{"formula": "a-Sb-Te-Ge (30 at.% Te and 23 at.% Ge, balance Sb)", "xc": "r2SCAN+rVV10", "remark": "a learned potential made the glass; this method failed its lab check; its conductivities tend to be low", "κAF(600 K) [W/m·K]": 0.160}
{"formula": "a-Se-In-Sb-Ge (19 at.% In, 19 at.% Sb and 13 at.% Ge, balance Se)", "xc": "r2SCAN+rVV10", "remark": "a learned potential made the glass; this method failed its lab check; its conductivities tend to be low", "κAF(100 K) [W/m·K]": 0.164, "κAF(150 K) [W/m·K]": 0.174, "κAF(200 K) [W/m·K]": 0.179, "κAF(250 K) [W/m·K]": 0.181, "κAF(400 K) [W/m·K]": 0.183, "κAF(500 K) [W/m·K]": 0.184}